Calculated properties

HISS gives RhAl2In (I-4m2) a volume of 15.8 Å³ per atom.
r2SCAN+U+rVV10 predicts that CsFePuCl6 (#5) has a volume of 33.8 Å³ per atom.
r2SCAN+rVV10 gives AmSe2I2 (#2) a volume of 35.0 Å³ per atom.
r2SCAN+rVV10 gives ZrSeTe (#12) a volume of 28.6 Å³ per atom.
r2SCAN gives MgHfPd2Cu2Al2 (P-4m2) a volume of 15.1 Å³ per atom.
r2SCAN gives Hf6C5N (#12) a volume of 12.3 Å³ per atom.
HSE06 gives Hf2Ti2O (#123) a volume of 16.1 Å³ per atom.
MACE-MPA-0 (machine-learned potential) gives Ni3Zn3Ga2 (#47) a volume of 12.8 Å³ per atom.